HSEsol predicts that cubic Zn3MgS4 in P-43m has a volume of the unit cell of 160.2 Å³ and a number of atoms in the cell of 8.